{"compound": "In2SnGeTe4", "space_group": "P2/m, monoclinic", "method": "r2SCAN+rVV10", "second-order elastic constant C46 [GPa]": 10.3}
{"compound": "Bi3O2(AsO4)2", "space_group": "P-1, triclinic", "method": "HSE06 hybrid DFT", "maximum absolute local magnetic moment on O (atomic-sphere integration) [Bohr magnetons]": 0.76}
{"compound": "InxAl1−xAs (x = 0.625)–InxGa1−xP (x = 0.8125) heterointerface on a (001) InP substrate", "method": "HSE06 + spin-orbit coupling", "E_c(In0.8125Ga0.1875P) - E_c(In0.625Al0.375As) [eV]": 0.009, "E_v(In0.625Al0.375As) - E_v(In0.8125Ga0.1875P) [eV]": 0.210, "calculated energy gap of In0.625Al0.375As [eV]": 1.149, "calculated energy gap of In0.8125Ga0.1875P [eV]": 1.368}
{"compound": "ZrIrSn", "space_group": "P-62c, hexagonal", "method": "r2SCAN meta-GGA", "ΔE_f [eV per atom]": -0.8}